Computed values

Compound	Space group	System	Method	Remark	Result
tetragonal KNN	P4/mmm	superlattice, 1/1 stacking	SevenNet-0 (machine-learned potential)	-	volume 13.1 Å^3/atom
triclinic NaZn(OH)3·3H2O	P-1	-	r2SCAN+rVV10	-	bulk modulus B_0 31 GPa
monoclinic Cd3 Si2 Y2	C2/m	with the lattice vectors of Y2Al3Si2	DFT (PBEsol)	-	DOS within ~0.2 eV of E_F 0.448 states/eV per atom; Voigt–Reuss–Hill shear modulus 60.27 GPa; Young's modulus E in the Hill approximation 156.1 GPa; ν (Hill average) 0.295; polycrystalline P-wave velocity 5.343 km/s; transverse acoustic velocity v_T in polycrystalline form 2.881 km/s
tetragonal As1 B1 Si2	I-42d	P = 1.5 GPa	hybrid DFT (HSE06)	-	lowest optical phonon frequency at Γ (imaginary shown as negative) 156.5 1/cm
cubic Al1 Co2 Hf1	Fm-3m	-	DFT (r2SCAN)	-	calculated band gap E_g 0.00 eV
trigonal N2 P1 U2	P-3m1	-	DFT (r2SCAN)	-	total DOS at the Fermi energy calculated with SOC 0.57 per eV per atom
monoclinic Ag1 Cd1 In1 S3	Cm	cadmium antisite on the indium site (CdIn), defect formation energy minimized over growth conditions	r2SCAN+rVV10 with HSE06 band edges	further charges may be stable	defect formation enthalpy with the Fermi energy at midgap 0.35 eV
trigonal Ba1 Ca1 Pt2 Sn2	P-3m1	-	DFT (r2SCAN)	-	bulk modulus B_0 65 GPa
Heusler Ni2HfGa	-	-	PBEsol + spin-orbit coupling	-	energy of the highest-frequency phonon mode 26 meV
tetragonal Co2 K1 S2	I4/mmm	-	DFT (r2SCAN)	-	volume scaling exponent of the magnetic moment 0.02; K 50.9 GPa
rhombohedral potassium iodate	-	-	DFT (r2SCAN)	-	max. thickness-shear k² 36.1 %; highest e_31,f under substrate clamping 0.40 C/m2; (e_31,f²/ε)_max 1.1 GPa
monoclinic S1 Se5 Sr6	C2/m	-	r2SCAN+rVV10	-	electron band mass 0.40 mₑ
orthorhombic Mo6 Nb1 Ta2 W3(001)	Immm	thickness t = 20.1 Å	r2SCAN+SOC	doubtful: it includes the strain energy of another functional's geometry	surface energy per unit area 3.17 J/m2
tetragonal Ag3 Pd12 Sb1	P4/mmm	-	DFT (r2SCAN)	-	volume magnetization μ_0M 0.040 T; spin polarisation at the Fermi level -13 %
Ag4SiO4	P42/n	interstitial Si	r2SCAN with HSE06 band edges	further charges may be stable	(3+/4+) transition level above the valence band 0.33 eV; (3+/4+) transition level below the conduction band 1.52 eV; (2+/3+) triple donor level above the valence band 0.54 eV; (2+/3+) triple donor level below the conduction band 1.31 eV
monoclinic Ag1 B1 O6 Si2	C2/c	at T = 600 K	DFT (r2SCAN)	-	median group velocity v_g of the heat carriers in the direction of maximum thermal conductivity 3.4 km/s; median lifetime of phonons carrying heat along the best-conducting direction 0.47 ps
monoclinic Au1 Cd2 O6 Pu1	C2/m	-	r2SCAN+U	-	energy above the convex hull 42 meV atom⁻¹; density 8.51 g/cm^3
Sr4RhPt	C2/c	-	DFT (r2SCAN)	-	minimum strontium–rhodium bond distance d_min 3.03 Å; minimum strontium–platinum bond distance d_min 3.08 Å
ZrWO4	I41/amd	-	r2SCAN+U	-	formation enthalpy -2.87 eV per atom
monoclinic Ir1 O5 Ta1	P2_1/c	-	r2SCAN+rVV10	-	density 9.66 g/cm^3; formation energy with respect to competing phases 51 meV atom⁻¹; cohesive energy per atom 6.25 eV per atom; density of states at the Fermi level 0.21 per eV per atom
monoclinic lanthanum diselenide(11-2)	P2_1/c	-	r2SCAN+rVV10	-	surface energy per unit area 0.76 J/m2
KH (100) (Fm-3m)/InP (110) (F-43m) heterostructure	-	-	r2SCAN+rVV10 with HSE06 band edges	-	barrier height for holes going from the film to the substrate -2.95 eV; barrier height for electrons going from the substrate to the film 0.171 eV
rhombohedral Bi2 Ni3 Se2	R-3m	-	DFT (r2SCAN)	-	calculated band gap E_g 0.00 eV
orthorhombic Ca2 Ge3 Ir1	Fmmm	-	DFT (r2SCAN)	-	N(E_F) 0.54 per eV per atom